Calculated properties

PET-OMAD-S (machine-learned potential) run on monoclinic SnGe3HfSiN8 (space group Pm) finished: volume of the unit cell = 186.1 Å³, number of atoms in the cell = 14, volume per atom = 13.30 Å³
DFT (r2SCAN) run on Ba2IrCu (space group R3m) finished: unit cell volume (hexagonal axes) = 424.5 Å³, number of atoms in the cell = 12
DFT (r2SCAN) run on orthorhombic ZnPt3O6 (space group Cmmm) finished: volume of the conventional unit cell = 224.2 Å³, number of atoms in the cell = 20, volume per atom = 11.21 Å³
DFT (r2SCAN) run on monoclinic Cu2Mg3(AsO4)3 (space group C2/c) finished: cell volume (Z = 4) = 948.8 Å³
DFT (r2SCAN) run on rhombohedral Ba4Cu3WO12 (space group R-3m) finished: cell volume V (hexagonal axes) = 795.6 Å³, number of atoms in the cell = 60
DFT (PBEsol) run on cubic Ti2IrRh (space group Fm-3m) finished: volume of the conventional unit cell (Z = 4) = 233.1 Å³
PET-OMAD-S (machine-learned potential) run on cubic NbW (space group Fd-3m) finished: unit cell volume (Z = 8) = 264.0 Å³, volume per atom = 16.50 Å³
DFT (LDA) run on monoclinic InGaPAs (space group Cm) finished: cell volume = 376.7 Å³, number of formula units Z = 4